DFT-r2SCAN predicts that SmNi4Si [Cmmm] has an elastic tensor component C44 of 59.1 GPa, an elastic tensor component C55 of 90.4 GPa and an elastic tensor component C66 of 57.8 GPa.
r2SCAN+U predicts that NaTiO2 [C2/m] has an elastic tensor component C46 of -5.9 GPa.